First-principles data

r²SCAN+U gives Mn2NiO4 (P1, #1) an average Bader charge of Ni of 1.32 e, an average Bader charge of Mn of 1.78 e and an average Bader charge of O of -1.22 e. DFT (r2SCAN) gives HoCuS2 (Pnma) (at 300 K) a κ_L along a in a single 100 nm grain of 1.2 W/mK, a phonon thermal conductivity in the b direction inside one 100 nm grain of 2.0 W/mK and a single-grain lattice thermal conductivity κ_l (c axis, 100 nm grain) of 1.2 W/mK. DFT (r2SCAN) gives Sr3Ag3Zn8 (Immm) a ρλ figure of merit along the worst transport axis of 22.0 ×10⁻¹⁶ Ω m². DFT (r2SCAN) predicts that Lu2Ge2O7 (P-1, #2) has an electron density-of-states effective mass of 0.39 m0, a conduction band effective density of states N_c at room temperature of 6.2e+18 cm⁻³, an energy distance from the lowest conduction band to the next of 1.18 eV, a m_h* of 15 m0, a density-of-states mass m_d* for holes of 14 m0 and a valence band effective density of states N_v at room temperature of 1.4e+21 cm⁻³.